Calculated properties

Crystal	Space group	Functional	Result
CrNi6Cu	P4/mmm	r2SCAN	mean atoms-in-molecules (AIM) charge on Cr 0.87 e; mean atoms-in-molecules (AIM) charge on Ni -0.15 e; mean atoms-in-molecules (AIM) charge on Cu 0.02 e
SrCuP2	Cmcm	r2SCAN	mean atoms-in-molecules (AIM) charge on Sr 1.42 e; mean atoms-in-molecules (AIM) charge on Cu 0.17 e; mean atoms-in-molecules (AIM) charge on P -0.80 e
MgCuF5	P21/c	r2SCAN	mean atoms-in-molecules (AIM) charge on Cu 1.80 e; mean atoms-in-molecules (AIM) charge on Mg 1.81 e; mean atoms-in-molecules (AIM) charge on F -0.72 e
Y4Ni3RuSi4	P-4m2	r2SCAN	mean atoms-in-molecules (AIM) charge on Y 1.55 e; mean atoms-in-molecules (AIM) charge on Ni -0.58 e; mean atoms-in-molecules (AIM) charge on Ru -1.16 e; mean atoms-in-molecules (AIM) charge on Si -0.82 e